First-principles data

Calculations on Li12Zn3Al3Sn2 (R3m) with PBEsol yield a cell volume V (hexagonal axes, 60 atoms) of 931.2 Å³. Calculations on monoclinic Hg6S2SeTe3 (Cm) with MACE-MPA-0+D3(BJ) (machine-learned potential) yield a cell volume V (Z = 2) of 746.9 Å³. Calculations on monoclinic CoCu2Al8 (C2/m) with PBEsol yield a cell volume V (22 atoms) of 325.0 Å³. Calculations on KTaO3 (R-3) with optB88-vdW yield a cell volume V (hexagonal axes) of 454.4 Å³, a number of formula units Z of 6 and a volume per atom of 15.15 Å³. Calculations on trigonal LaAuZnSb2 (P3m1) with r2SCAN0 yield a cell volume V of 138.1 Å³ and a number of formula units Z of 1. With r2SCAN, we obtain for tetragonal LaNiGeN (P4/nmm) a cell volume V of 128.2 Å³ and a number of formula units Z of 2. Calculations on Rb4RuO4 (C2/m) with r2SCAN yield a cell volume V of 382.3 Å³, a number of formula units Z of 2 and a volume per atom of 21.24 Å³. With r2SCAN, we obtain for tetragonal Ba3Eu3Ca2Mg4 (I4/mmm) (remark: not the ground state) a cell volume V (Z = 2) of 997.1 Å³. Calculations on tetragonal ZnP4 (zinc tetraphosphide) (P4_12_12) with r2SCAN+rVV10 yield a cell volume V of 361.8 Å³, a number of atoms in the cell of 20 and a volume per atom of 18.09 Å³. Calculations on rhombohedral Pb2Zn3S4Se (R3m) with PBEsol yield a cell volume V (hexagonal axes) of 737.6 Å³ and a number of atoms in the cell of 30. With r2SCAN+rVV10, we obtain for rhombohedral CsAmSe2 (R-3m) a cell volume V (hexagonal axes, 12 atoms) of 403.6 Å³. Calculations on Sr8Be2GeSi5B4O28 (P-4) with r2SCAN yield a cell volume V (48 atoms) of 571.7 Å³. Calculations on TaHf2AlB8 (P6/mmm) with AM05 yield a cell volume V of 110.7 Å³ and a number of atoms in the cell of 12. With r2SCAN, we obtain for HgNiO3 (R-3) a cell volume V (hexagonal axes) of 342.0 Å³ and a number of formula units Z of 6. With GFN1-xTB (tight binding), we obtain for rhombohedral ordered Ge0.1Si0.9 (R3m) a cell volume V (hexagonal axes) of 665.7 Å³ and a number of atoms in the cell of 30. With r2SCAN, we obtain for orthorhombic RePt2 (Cmcm) a cell volume V (12 atoms) of 179.0 Å³. Calculations on orthorhombic Mg6ZnAl (Amm2) with PBEsol yield a cell volume V (Z = 6) of 968.6 Å³ and a volume per atom of 20.18 Å³. With rigid-ion Morse (force field), we obtain for BaSr2Zn3O6 (C2) a cell volume V of 381.2 Å³ and a number of formula units Z of 2. With r2SCAN, we obtain for rhombohedral YCoPd2Ga4 (R-3m) a cell volume V (hexagonal axes) of 393.1 Å³ and a number of formula units Z of 3. With LDA, we obtain for tetragonal Cd2OS (I-42d) a cell volume V (16 atoms) of 311.4 Å³ and a volume per atom of 19.46 Å³. Calculations on trigonal ordered In0.5Ga0.5P (P3m1) with PBEsol yield a cell volume V (4 atoms) of 90.73 Å³ and a volume per atom of 22.68 Å³. With r2SCAN, we obtain for Ti5Cu (Cmmm) a cell volume V (12 atoms) of 194.1 Å³ and a volume per atom of 16.17 Å³. Calculations on cubic NiAl12 (Im-3) with EAM (force field) yield a cell volume V (26 atoms) of 458.2 Å³. Calculations on orthorhombic NaHF2 (sodium bifluoride) (Pnnm) with SevenNet-0 (machine-learned potential) yield a cell volume V of 93.13 Å³ and a number of formula units Z of 2. Calculations on tetragonal RbSrCl2Br (P4/mbm) with r2SCAN yield a cell volume V (Z = 2) of 354.5 Å³ and a volume per atom of 35.45 Å³. Calculations on cubic BaSrZnWO6 (F-43m) with PBEsol yield a cell volume V (Z = 4) of 515.1 Å³ and a volume per atom of 12.88 Å³. With r2SCAN, we obtain for rhombohedral CsSbF6 (cesium hexafluoroantimonate) (R-3) a cell volume V (hexagonal axes, Z = 3) of 434.2 Å³ and a volume per atom of 18.09 Å³. With PBEsol, we obtain for tetragonal Li2MgPbS4 (I-4) a cell volume V of 362.9 Å³ and a number of atoms in the cell of 16. Calculations on TlBiO2 (C2/c) with r2SCAN+rVV10 yield a cell volume V of 326.7 Å³ and a number of atoms in the cell of 16. Calculations on Ni2Au (P-3m1) with LDA yield a cell volume V of 37.99 Å³ and a number of atoms in the cell of 3. With PBEsol, we obtain for Heusler TiFe2Sn a cell volume V (16 atoms) of 211.6 Å³. With r2SCAN+rVV10, we obtain for Si2Se (P21/m) a cell volume V (Z = 2) of 137.0 Å³ and a volume per atom of 22.83 Å³.